Simulation summary

Q: What does r2SCAN+rVV10 give for ilmenite-type ZnMnO<sub>3</sub> (remark: the magnetic order is undecided)?
A: The total spin moment per formula unit is 3.0 μB.

Q: What does r2SCAN+rVV10 give for orthorhombic Fe<sub>5</sub>Al<sub>6</sub> intermetallic (Immm, no. 71)?
A: The total spin moment per formula unit is 0.00 μB.

Q: What does r2SCAN give for orthorhombic Ti<sub>4</sub>VIr<sub>5</sub> intermetallic (Pmmm, no. 47)?
A: The total spin moment per formula unit is 0.38 μB.

Task: estimate the r2SCAN result for Ti2GaSi (P4/mmm).
Answer: total spin moment per formula unit 0.00 μB

Q: What does r2SCANh give for BaSc2(TeO3)4 (P-1)?
A: The total spin moment per formula unit is 0.00 μB.

Task: estimate the r2SCAN result for monoclinic Li<sub>5</sub>NbO<sub>4</sub> (lithium niobium oxide) (C2/c, no. 15).
Answer: total spin moment per formula unit 0.00 μB

Task: estimate the r2SCAN result for rhombohedral Na<sub>4</sub>Ce<sub>3</sub>SnS<sub>8</sub> (sodium cerium tin sulfide) (R-3m, no. 166).
Answer: total spin moment per formula unit 0.67 μB

Q: What does v2-sregTM give for Fe5Ir (Cmmm)?
A: The total spin moment per formula unit is 13.89 μB.

Task: estimate the vdW-DF-cx result for rhombohedral CrFeO<sub>3</sub> (chromium iron oxide) (R3c, no. 161).
Answer: total spin moment per formula unit 0.00 μB

Q: What does PBEsol give for L10 NiMn (remark: other calculations of this phase find no net moment)?
A: The total spin moment per formula unit is 4.40 μB.

Task: estimate the r2SCAN result for LiCoAl2 (Fm-3m).
Answer: total spin moment per formula unit 0.00 μB

Q: What does r2SCAN give for NaYTl2 (Fm-3m)?
A: The total spin moment per formula unit is 0.00 μB.